Simulation summary

Cs4 Si1 Te4 (P$\bar{4}$3n), at 300 K | r2SCAN+rVV10 | median mean free path of heat carriers 16 nm | κ-weighted median phonon speed 1.2 km s⁻¹ | median τ$_{ph}$ (heat carriers) 11 ps
F2 O3 Te1 Zn2 (Pnma), at 300 K | r²SCAN | median mean free path of heat carriers 18 nm | κ-weighted median phonon speed 2.4 km s⁻¹ | median τ$_{ph}$ (heat carriers) 6.9 ps
Cu1 Er3 Ge1 S7 (P6$_3$), at 600 K | r²SCAN | median mean free path of heat carriers 17 nm | κ-weighted median phonon speed 2.2 km s⁻¹ | median τ$_{ph}$ (heat carriers) 6.3 ps
F5 Fe1 Mg1 (P2$_1$/c), at 300 K | r2SCAN+U | median mean free path of heat carriers 9.7 nm | κ-weighted median phonon speed 2.6 km s⁻¹ | median τ$_{ph}$ (heat carriers) 2.7 ps
Al1 Ga1 N2 (P3m1), at 600 K | r²SCAN | median mean free path of heat carriers 150 nm | κ-weighted median phonon speed 4.7 km s⁻¹ | median τ$_{ph}$ (heat carriers) 31 ps
La1 Mn2 O12 Sr3 W2 (P1), at 600 K | r2SCAN+U | median mean free path of heat carriers 16 nm | κ-weighted median phonon speed 2.8 km s⁻¹ | median τ$_{ph}$ (heat carriers) 4.7 ps